When a film of orthorhombic RbO(011) on orthorhombic ZnSiN2(100), fit 2 is calculated with r2SCAN+rVV10, the work of separation is 0.445 J/m², the shortest distance across is 1.98 Å and the interface dipole is -2.14 eV. We ran r2SCAN+rVV10 on a film of orthorhombic PtGeSe(010) on cubic BaSnO3(110), fit 4 and found that its work of separation is 0.851 J/m², its shortest distance across is 2.17 Å and its interface dipole is 0.646 eV. We ran r2SCAN+rVV10 on Fm-3m RbH(100) on Fm-3m K2Te(111) and found that its work of separation is 0.21 J/m², its shortest distance across is 2.81 Å and its interface dipole is -0.37 eV. We ran r2SCAN+rVV10 on a film of rhombohedral ZrCl2(0001) on rhombohedral YOF(0001) and found that its work of separation is 0.251 J/m², its shortest distance across is 3.05 Å and its interface dipole is 0.0467 eV. When a film of monoclinic Cu6Sn5(100) on P-Ti3AlC(110) is calculated with r2SCAN+rVV10, the work of separation is 3.56 J/m², the shortest distance across is 2.42 Å and the contact potential is 1.06 eV. When a film of hexagonal Mo2GaC(0001) on body-centered cubic Nb(111) is calculated with r2SCAN+rVV10, the work of separation is 4.55 J/m², the shortest distance across is 2.64 Å and the contact potential is 0.81 eV. When a film of rhombohedral Pt3Te4(0001) on orthorhombic MgB7(001) is calculated with r2SCAN+rVV10 (remark: this method failed a lab check: work of separation), the work of separation is 1.27 J/m². We ran r2SCAN+rVV10 on W(110) on LaAlO3(10−10) (rhombohedral perovskite structure) (remark: this method failed a lab check: a work of adhesion's change between two substrates) and found that its work of separation is 1.67 J/m², its work of adhesion (at most twice the metal's surface energy) is 1.67 J/m² and its contact angle is 125 degrees.